## orthorhombic SeO2Cl2 [Fdd2, #43]
rev-vdW-DF2 results
mean electron effective mass: 0.69 m_e

## hexagonal EuYbSn [P63/mmc, #194]
r2SCAN results
absorption of a small sphere in water (400 to 700 nm): 18 μm²/μm³
absorption of a small sphere in water (700 to 1350 nm): 5.1 μm²/μm³